compound & space group & theory & result \\
\hline
strontium copper oxychloride & I4/mmm & DFT (r2SCAN) & volume of the unit cell (Z = 2) 247.9 Å³ \\
Gd3InO6 & Ia-3 & r²SCAN+rVV10 & volume of the unit cell (Z = 8) 1198 Å³ \\